Al2Cu2Te3S (C2), electrons in the conduction band
functional: r2SCAN + SOC
maximum PF/τ at 300 K with a Seebeck coefficient of at least 100 μV/K in magnitude: 1.9 ×10¹⁰ W/(m K² s)
maximum PF/τ at 600 K with a Seebeck coefficient of at least 100 μV/K in magnitude: 29 ×10¹⁰ W/(m K² s)

Na2BaMnP2O8 (P-3m1)
functional: r2SCAN+U
absolute value of the nuclear quadrupole coupling constant of barium: 75.0 MHz
highest Ba NQR frequency: 37.5 MHz
Mn-site Vzz: -0.50 ×10²¹ V/m²
quadrupole asymmetry parameter for manganese: 0.00
absolute value of the nuclear quadrupole coupling constant of manganese: 3.95 MHz
highest Mn NQR frequency: 1.19 MHz

V2Ba2O5 (P4/mmm)
functional: r2SCAN+U
calculated energy band gap: 0.00 eV

LaTiAsO2 (Cmcm)
functional: r2SCAN
RMS atomic displacement (As, a axis, 298 K): 0.063 Å
RMS atomic displacement (As, b axis, 298 K): 0.075 Å
rms displacement of As along c at 298 K: 0.067 Å
RMS atomic displacement (O, a axis, 298 K): 0.082 Å
RMS atomic displacement (O, b axis, 298 K): 0.068 Å
rms displacement of O along c at 298 K: 0.079 Å

Li2MgPd4Al (R-3m)
functional: r2SCAN
nearest-neighbour bond length d(Pd–Al): 2.54 Å
nearest-neighbour bond length d(Li–Pd): 2.57 Å
nearest-neighbour bond length d(Mg–Pd): 2.65 Å

Sr2SbBr, (001) film, about 10 Å thick ({100} on the underlying cubic axes), with P for the outermost Sb
functional: HISS
E_vac − E_CBM: 1.95 eV

CrYB4(041) surface (Pbam)
functional: PBEsol
surface energy σ: 2.87 J/m²

SnHf3N2 (P63/mmc)
functional: r2SCAN
cell volume per atom: 14.8 A^3/atom